First-principles data

DFT-r2SCAN gives BaGd₂Mn₂O₇ [P4₂/mnm, No. 136] an average Gd spin moment ms (apportioned from the total) of 6.98 Bohr magnetons and an average Mn spin moment ms (apportioned from the total) of 3.92 Bohr magnetons.